Calculated properties

Calculations on monoclinic Ba2MnSi2O7 [C2/c] with r2SCAN + spin-orbit coupling yield a magnetic anisotropy constant of 0.016 MJ/m³ and a magnetic anisotropy energy of 0.018 meV per magnetic atom.

With r2SCAN + spin-orbit coupling, we obtain for cubic MoMn3N [Pm-3m] a magnetic anisotropy constant of -2.19 MJ/m³ and a magnetic anisotropy energy of -0.28 meV per magnetic atom.

With r2SCAN + spin-orbit coupling, we obtain for trigonal CsMnSbCl6 [P312] a magnetic anisotropy constant of 0.0069 MJ/m³, a magnetic anisotropy energy of 0.013 meV per magnetic atom and a spin magnetisation of 0.19 T.

With r2SCAN + spin-orbit coupling, we obtain for tetragonal TiVCu4In2 [P4/mmm] a magnetic anisotropy constant of 0.038 MJ/m³ and a magnetic anisotropy energy of 0.029 meV per magnetic atom.

Calculations on cubic HfMnZn4 [F-43m] with r2SCAN + spin-orbit coupling yield a magnetic anisotropy constant of 0.17 MJ/m³ and a magnetic anisotropy energy of 0.093 meV per magnetic atom.

Calculations on Cu2MnSnSe2S2 [C2] with r2SCAN + spin-orbit coupling yield a magnetic anisotropy constant of 0.12 MJ/m³ and a magnetic anisotropy energy of 0.13 meV per magnetic atom.

Calculations on cubic Cd3MnSe4 [P-43m] with r2SCAN + spin-orbit coupling yield a magnetic anisotropy constant of -0.021 MJ/m³ and a magnetic anisotropy energy of -0.029 meV per magnetic atom.

Calculations on monoclinic MnCo2Pt8 [C2/m] with r2SCAN + spin-orbit coupling yield a magnetic anisotropy constant of 2.16 MJ/m³, a magnetic anisotropy energy of 0.72 meV per magnetic atom, a magnetic anisotropy field of 7.0 T, a magnetic hardness parameter of 2.13, a bound on the energy product of 119 kJ/m³ and a spin magnetisation of 0.77 T.

Calculations on monoclinic Tl2MnBr4 [P21/m] with r2SCAN + spin-orbit coupling yield a magnetic anisotropy constant of 0.054 MJ/m³ and a magnetic anisotropy energy of 0.077 meV per magnetic atom.

With r2SCAN + spin-orbit coupling, we obtain for Ni2IrGa [P4/mmm] a magnetic anisotropy constant of 2.41 MJ/m³, a magnetic anisotropy energy of 0.37 meV per magnetic atom, a magnetic anisotropy field of 24 T, a magnetic hardness parameter of 7.01, a bound on the energy product of 12 kJ/m³ and a spin magnetisation of 0.25 T.

Calculations on Ni4IrPt3 [C2/m] with r2SCAN + spin-orbit coupling yield a magnetic anisotropy constant of 13.4 MJ/m³, a magnetic anisotropy energy of 1.7 meV per magnetic atom, a magnetic anisotropy field of 55 T, a magnetic hardness parameter of 6.68, a bound on the energy product of 75 kJ/m³ and a spin magnetisation of 0.61 T.

Calculations on tetragonal VCr4Al [P4/mmm] with r2SCAN + spin-orbit coupling yield a magnetic anisotropy constant of 0.16 MJ/m³, a magnetic anisotropy energy of 0.016 meV per magnetic atom, a magnetic anisotropy field of 1.0 T, a magnetic hardness parameter of 1.12, a bound on the energy product of 31 kJ/m³ and a spin magnetisation of 0.40 T.

Calculations on monoclinic MnSn2O2Br2 [C2/m] with r2SCAN + spin-orbit coupling yield a magnetic anisotropy constant of 0.36 MJ/m³ and a magnetic anisotropy energy of 0.34 meV per magnetic atom.

With r2SCAN + spin-orbit coupling, we obtain for tetragonal Mn3Ir [P4/mmm] a magnetic anisotropy constant of 13.8 MJ/m³, a magnetic anisotropy energy of 1.6 meV per magnetic atom, a magnetic anisotropy field of 45 T, a magnetic hardness parameter of 5.37, a bound on the energy product of 120 kJ/m³ and a spin magnetisation of 0.78 T.

Calculations on cubic FeNiAl2 [Fm-3m] with r2SCAN + spin-orbit coupling yield a magnetic anisotropy constant of -0.068 MJ/m³ and a magnetic anisotropy energy of -0.020 meV per magnetic atom.

Calculations on cubic TiCoRuSn [F-43m] with r2SCAN + spin-orbit coupling yield a magnetic anisotropy constant of -0.19 MJ/m³ and a magnetic anisotropy energy of -0.071 meV per magnetic atom.

With r2SCAN + spin-orbit coupling, we obtain for monoclinic K2Ca2IrO6 [C2/m] a magnetic anisotropy constant of 4.81 MJ/m³ and a magnetic anisotropy energy of 5.3 meV per magnetic atom.

Calculations on triclinic Ni5Cu2Zn2 [P-1] with r2SCAN + spin-orbit coupling yield a magnetic anisotropy constant of 0.25 MJ/m³, a magnetic anisotropy energy of 0.040 meV per magnetic atom and a spin magnetisation of 0.17 T.

With r2SCAN + spin-orbit coupling, we obtain for tetragonal Mn2CrGa [P4/mmm] a magnetic anisotropy constant of 0.45 MJ/m³, a magnetic anisotropy energy of 0.055 meV per magnetic atom, a magnetic anisotropy field of 1.4 T, a magnetic hardness parameter of 0.91, a bound on the energy product of 136 kJ/m³ and a spin magnetisation of 0.83 T.

Calculations on Mn3Pt4Zn [Pmmm] with r2SCAN + spin-orbit coupling yield a magnetic anisotropy constant of 1.21 MJ/m³, a magnetic anisotropy energy of 0.29 meV per magnetic atom, a magnetic anisotropy field of 6.3 T, a magnetic hardness parameter of 2.58, a bound on the energy product of 45 kJ/m³ and a spin magnetisation of 0.48 T.

Calculations on rhombohedral Ti3Fe8In [R3m] with r2SCAN + spin-orbit coupling yield a magnetic anisotropy constant of -0.12 MJ/m³, a magnetic anisotropy energy of -0.014 meV per magnetic atom and a spin magnetisation of 1.06 T.

With r2SCAN + spin-orbit coupling, we obtain for monoclinic Ni3Pt2Cu2 [C2/m] a magnetic anisotropy constant of 3.68 MJ/m³, a magnetic anisotropy energy of 0.66 meV per magnetic atom, a magnetic anisotropy field of 26 T, a magnetic hardness parameter of 5.94, a bound on the energy product of 26 kJ/m³ and a spin magnetisation of 0.36 T.

With r2SCAN + spin-orbit coupling, we obtain for tetragonal Sr4F9 [I4/mmm] a magnetic anisotropy constant of 0.047 MJ/m³, a magnetic anisotropy energy of 0.058 meV per magnetic atom and a spin magnetisation of 0.06 T.

With r2SCAN + spin-orbit coupling, we obtain for triclinic MgMnF5 [P-1] a magnetic anisotropy constant of 0.87 MJ/m³ and a magnetic anisotropy energy of 0.47 meV per magnetic atom.